{"formula": "B20 GaPt", "xc": "HSE06 + SOC", "undoped conductivity over relaxation time (300 K) [×10¹⁸ per Ω m s]": 190, "undoped conductivity over relaxation time (600 K) [×10¹⁸ per Ω m s]": 190, "undoped conductivity over relaxation time (900 K) [×10¹⁸ per Ω m s]": 200}
{"formula": "CuS2F", "sg": "C2221", "xc": "r2SCAN + SOC", "remark": "The undoped crystal's own electrons and holes change the coefficient by 10 μV/K or more up to 10²¹ per cm³ at 300 K, up to 10²¹ at 600 K and up to 10²¹ at 900 K, and the second set's often at heavier doping and lower temperature too. Those values, of which some even have their sign reversed, hang on the overlap, and on giving electrons and holes the same relaxation time. r2SCAN can close a real gap. HSE06 gives these bands no gap", "undoped conductivity over relaxation time (300 K) [×10¹⁸ per Ω m s]": 87, "undoped conductivity over relaxation time (600 K) [×10¹⁸ per Ω m s]": 88, "undoped conductivity over relaxation time (900 K) [×10¹⁸ per Ω m s]": 89}
{"formula": "Cu4SrAs2", "sg": "R-3m", "xc": "r2SCAN + SOC", "remark": "The undoped crystal's own electrons and holes change the coefficient by 10 μV/K or more up to 10²¹ per cm³ at 300 K, up to 10²¹ at 600 K and up to 10²¹ at 900 K, and the second set's often at heavier doping and lower temperature too. Those values, of which some even have their sign reversed, hang on the overlap, and on giving electrons and holes the same relaxation time. r2SCAN can close a real gap. HSE06 gives these bands no gap", "undoped conductivity over relaxation time (a, 300 K) [×10¹⁸ per Ω m s]": 180, "undoped conductivity over relaxation time (a, 600 K) [×10¹⁸ per Ω m s]": 180, "undoped conductivity over relaxation time (a, 900 K) [×10¹⁸ per Ω m s]": 190, "undoped conductivity over relaxation time (c, 300 K) [×10¹⁸ per Ω m s]": 140, "undoped conductivity over relaxation time (c, 600 K) [×10¹⁸ per Ω m s]": 140, "undoped conductivity over relaxation time (c, 900 K) [×10¹⁸ per Ω m s]": 150}
{"formula": "CuScSi", "sg": "Pnma", "xc": "r2SCAN + SOC", "remark": "The undoped crystal's own electrons and holes change the coefficient by 10 μV/K or more up to 10²¹ per cm³ at 300 K, up to 10²¹ at 600 K and up to 10²¹ at 900 K, and the second set's often at heavier doping and lower temperature too. Those values hang on the overlap, and on giving electrons and holes the same relaxation time. r2SCAN can close a real gap. HSE06 gives these bands no gap", "undoped conductivity over relaxation time (300 K) [×10¹⁸ per Ω m s]": 88, "undoped conductivity over relaxation time (600 K) [×10¹⁸ per Ω m s]": 93, "undoped conductivity over relaxation time (900 K) [×10¹⁸ per Ω m s]": 100}
{"formula": "HgCu2SiTeS3", "sg": "Cm", "xc": "r2SCAN + SOC", "remark": "The undoped crystal's own electrons and holes change the coefficient by 10 μV/K or more up to 10¹⁸ per cm³ at 600 K and up to 10¹⁹ at 900 K, and the second set's often at heavier doping and lower temperature too. Those values, of which some even have their sign reversed, hang on the gap, and on giving electrons and holes the same relaxation time. r2SCAN usually makes a gap too narrow. HSE06 gives these bands a gap of 1.21 eV", "undoped conductivity over relaxation time (third, 300 K) [×10¹⁸ per Ω m s]": 8e-05, "undoped conductivity over relaxation time (third, 600 K) [×10¹⁸ per Ω m s]": 0.034, "undoped conductivity over relaxation time (third, 900 K) [×10¹⁸ per Ω m s]": 0.31}
{"formula": "Ba2Cu2HfSe5", "sg": "C2/m", "xc": "r2SCAN + SOC", "remark": "The undoped crystal's own electrons and holes change the coefficient by 10 μV/K or more up to 10¹⁸ per cm³ at 300 K, up to 10¹⁹ at 600 K and up to 10²⁰ at 900 K, and the second set's often at heavier doping and lower temperature too. Those values, of which some even have their sign reversed, hang on the gap, and on giving electrons and holes the same relaxation time. r2SCAN usually makes a gap too narrow. HSE06 gives these bands a gap of 0.67 eV", "undoped conductivity over relaxation time (third, 300 K) [×10¹⁸ per Ω m s]": 0.0097, "undoped conductivity over relaxation time (third, 600 K) [×10¹⁸ per Ω m s]": 0.18, "undoped conductivity over relaxation time (third, 900 K) [×10¹⁸ per Ω m s]": 0.58}
{"formula": "Cu2InAlSe2S2", "sg": "P1", "xc": "r2SCAN + SOC", "remark": "The undoped crystal's own electrons and holes change the coefficient by 10 μV/K or more up to 10¹⁸ per cm³ at 900 K, and the second set's often at heavier doping and lower temperature too. Those values hang on the gap, and on giving electrons and holes the same relaxation time. r2SCAN usually makes a gap too narrow. HSE06 gives these bands a gap of 1.71 eV", "undoped conductivity over relaxation time (best conducting, 600 K) [×10¹⁸ per Ω m s]": 0.00089, "undoped conductivity over relaxation time (best conducting, 900 K) [×10¹⁸ per Ω m s]": 0.033, "undoped conductivity over relaxation time (second, 600 K) [×10¹⁸ per Ω m s]": 0.00082, "undoped conductivity over relaxation time (second, 900 K) [×10¹⁸ per Ω m s]": 0.031, "undoped conductivity over relaxation time (third, 600 K) [×10¹⁸ per Ω m s]": 0.00071, "undoped conductivity over relaxation time (third, 900 K) [×10¹⁸ per Ω m s]": 0.027}
{"formula": "Bi2CaO5", "sg": "Cmcm", "xc": "HSE06 + SOC", "undoped conductivity over relaxation time (a, 300 K) [×10¹⁸ per Ω m s]": 550, "undoped conductivity over relaxation time (a, 600 K) [×10¹⁸ per Ω m s]": 550, "undoped conductivity over relaxation time (a, 900 K) [×10¹⁸ per Ω m s]": 540, "undoped conductivity over relaxation time (b, 900 K) [×10¹⁸ per Ω m s]": 11}
{"formula": "Ba2GeAs2", "sg": "P21/c", "xc": "r2SCAN + SOC", "remark": "The undoped crystal's own electrons and holes change the coefficient by 10 μV/K or more up to 10¹⁸ per cm³ at 600 K and up to 10¹⁹ at 900 K, and the second set's often at heavier doping and lower temperature too. Those values, of which some even have their sign reversed, hang on the gap, and on giving electrons and holes the same relaxation time. r2SCAN usually makes a gap too narrow. HSE06 gives these bands a gap of 0.91 eV", "undoped conductivity over relaxation time (600 K) [×10¹⁸ per Ω m s]": 0.011, "undoped conductivity over relaxation time (900 K) [×10¹⁸ per Ω m s]": 0.17}
{"formula": "Cu2CdSiTeSe3", "sg": "Cm", "xc": "r2SCAN + SOC", "remark": "The undoped crystal's own electrons and holes change the coefficient by 10 μV/K or more up to 10¹⁸ per cm³ at 600 K and up to 10¹⁹ at 900 K, and the second set's often at heavier doping and lower temperature too. Those values, of which some even have their sign reversed, hang on the gap, and on giving electrons and holes the same relaxation time. r2SCAN usually makes a gap too narrow. HSE06 gives these bands a gap of 1.28 eV", "undoped conductivity over relaxation time (600 K) [×10¹⁸ per Ω m s]": 0.0082, "undoped conductivity over relaxation time (900 K) [×10¹⁸ per Ω m s]": 0.13}
{"formula": "In2Te2Se", "sg": "Cc", "xc": "r2SCAN + SOC", "undoped conductivity over relaxation time (600 K) [×10¹⁸ per Ω m s]": 3.5e-05, "undoped conductivity over relaxation time (900 K) [×10¹⁸ per Ω m s]": 0.0032}
{"formula": "Mg2Ba2As3", "sg": "C2/m", "xc": "r2SCAN + SOC", "remark": "The undoped crystal's own electrons and holes change the coefficient by 10 μV/K or more up to 10¹⁸ per cm³ at 600 K and up to 10¹⁹ at 900 K, and the second set's often at heavier doping and lower temperature too. Those values hang on the gap, and on giving electrons and holes the same relaxation time. r2SCAN usually makes a gap too narrow", "undoped conductivity over relaxation time (300 K) [×10¹⁸ per Ω m s]": 3.6e-05, "undoped conductivity over relaxation time (600 K) [×10¹⁸ per Ω m s]": 0.026, "undoped conductivity over relaxation time (900 K) [×10¹⁸ per Ω m s]": 0.26}